Calculated properties

a thermal average over PBEsol's bands (fitted to HSE06's, with spin-orbit coupling) gives diamond cubic Si a m*h,cond (HSE06 bands) of 0.380 m0.